Within DFT (PBEsol), Li2BiNbO6 (R3) is found to have a cell volume (hexagonal axes, 30 atoms) of 330.5 Å³. Within Stillinger-Weber (force field), Cd2Zn2S3Te (R3m) is found to have a cell volume (hexagonal axes) of 577.1 Å³, a number of formula units Z of 3 and a volume per atom of 24.04 Å³. Within PBE+D3(BJ), 1T-platinum diselenide (P-3m1) is found to have a cell volume of 59.23 Å³, a number of atoms in the cell of 3 and a volume per atom of 19.74 Å³. C14H20N2O2S (P2_1) was studied in r2SCAN+rVV10, where its cell volume equals 641.2 Å³, its number of formula units Z equals 2 and its volume per atom equals 8.220 Å³. silver niobate (AgNbO3) (Cmcm) was studied in DFT (PBEsol), where its cell volume (40 atoms) equals 475.2 Å³ and its volume per atom equals 11.88 Å³. La4Mo2O11 (P42/n) was studied in r2SCAN+U, where its cell volume (68 atoms) equals 960.2 Å³. lanthanum niobate (LaNbO4) (P-4m2) was studied in r2SCAN meta-GGA, where its cell volume (6 atoms) equals 75.50 Å³. Within PET-OMat-S+D3(BJ) (machine-learned potential), 15R-zinc sulfide is found to have a cell volume (hexagonal axes, Z = 15) of 584.0 Å³. Within DFT (PBE), Ga4Ir3LiCs2 (I4/mmm) is found to have a cell volume (Z = 2) of 557.8 Å³. Within r2SCAN meta-GGA, PtRu2W (P4/mmm) is found to have a cell volume of 57.46 Å³ and a number of atoms in the cell of 4. Within HSE06 hybrid DFT, L12 Ni3Ti (Pm-3m) is found to have a cell volume of 45.11 Å³ and a number of formula units Z of 1. AlGa2N3 (P3m1) was studied in DFT (PBE), where its cell volume equals 70.10 Å³ and its number of atoms in the cell equals 6.